{"formula": "TiPdBi", "sg": "I4/mmm", "xc": "r2SCAN meta-GGA", "ωp [eV]": 5.31, "Fermi-surface rms average of vF [×10⁵ m/s]": 5.98, "bulk resistivity × electron mean free path [×10⁻¹⁶ Ω m²]": 11.7, "minimum plasma energy ħω_p [eV]": 2.78, "highest plasma frequency ωp in any direction [eV]": 6.20, "resistivity–mean free path product along the best axis [×10⁻¹⁶ Ω m²]": 9.07}
{"formula": "FeNi2InN", "sg": "P4/mmm", "xc": "r2SCAN meta-GGA", "ωp [eV]": 2.73, "Fermi-surface rms average of vF [×10⁵ m/s]": 4.00, "bulk resistivity × electron mean free path [×10⁻¹⁶ Ω m²]": 27.5, "minimum plasma energy ħω_p [eV]": 2.67, "highest plasma frequency ωp in any direction [eV]": 2.85, "resistivity–mean free path product along the best axis [×10⁻¹⁶ Ω m²]": 23.7}